formula, space group, functional, remark, result
Li₃AcBi₂, P3̄m1, r²SCAN, -, net moment per formula unit 0.00 μB
RbHf4Cl5, P2/c, r2SCAN+rVV10, -, net moment 0.00 μB/formula unit
Rb₂SrOs₂O₇, I4/mmm, r²SCAN, -, magnetic moment 0.00 μB/formula unit
Hf₅VSi₄, P4/m, r²SCAN, -, total magnetic moment per formula unit 0.00 μB
LiMg₅NiCrO₈, Immm, r2SCAN+rVV10, -, total magnetic moment 5.00 μB per formula unit
UNbC₂, R3̄m, r²SCAN, -, total magnetic moment 0.00 μB per formula unit
Pd₃CoAg₂, P4/mmm, HSE, another spin order may be lower, net moment per formula unit 2.85 μB
Al₈BiAs₇, F4̄3m, r2SCAN+rVV10, -, total spin moment 0.00 μB per formula unit
Cu₅AgP₂, P4/nmm, r2SCAN+rVV10, -, net magnetic moment 0.00 μB per formula unit
MnV₃P₂, I4mm, LAK, another spin order may be lower, total magnetic moment per formula unit 4.10 μB
Co₂Ni, C2/m, r²SCAN, -, net magnetic moment per formula unit 4.36 μB
calcium zirconium hexafluoride, Ia3̄, r2SCAN0, -, magnetic moment 0.00 μB per formula unit
Ca₃AlP₃, Pnma, r²SCAN, -, net magnetic moment 0.00 μB per formula unit
SrMg₃In, Pnma, r²SCAN, -, magnetic moment per formula unit 0.00 μB
Gd2LuScO6, P21/c, GGA-PBE, another spin order may be lower, magnetic moment 14.0 μB per formula unit
LiMn₃CrO₈, R3m, r2SCAN+U, -, net magnetic moment 12.00 μB/formula unit
CuMnGa4S8, P1, GGA-PBEsol, -, net magnetic moment 4.00 μB per formula unit
Cr₂ZrTe₄, C2/m, GGA-PBE, -, magnetic moment 7.17 μB/formula unit
LiMnBi, P4/nmm, TASK, -, total spin moment per formula unit 0.00 μB
Na₂ZnGeO₄, Pc, r²SCAN, -, magnetic moment 0.00 μB per formula unit
BaThBi4, Cmcm, r2SCAN+rVV10, -, magnetic moment per formula unit 0.00 μB
FeCuP2O6, R3, HSE, another spin order may be lower, total spin moment 5.0 μB per formula unit
Co13Ge3, Pm-3m, r²SCAN, -, magnetic moment 21.69 μB/formula unit
Y₄As₂Se₃, P3̄m1, r2SCAN+rVV10, -, magnetic moment per formula unit 0.00 μB